First-principles data

formula, symmetry, method, result
Ti4Co5Ni, P4/mmm, MACE-MPA-0 (machine-learned potential), conventional cell volume (Z = 1) 127.3 Å³
tetragonal ZrGeSb, No. 129, r2SCAN, conventional cell volume (Z = 2) 127.1 Å³